Computed values

According to r2SCAN, vlodavetsite (Ca2Al(SO4)2ClF2·4H2O) has a highest polar longitudinal frequency of 3551 cm-1.

At the r2SCAN level, LiAl(CN2)2 (Pbcn) shows a highest polar longitudinal frequency of 2311 cm-1.